strontium tetraborate (SrB$_4$O$_7$) (Pmn2$_1$), (110)-oriented surface, outermost layer SrO, subsurface O by r²SCAN -> surface energy σ 1.1 J m-2
Mo4ZnC2P (P-6m2) by r²SCAN+SOC -> density of states within about 0.2 eV of the Fermi energy 0.448 states/eV per atom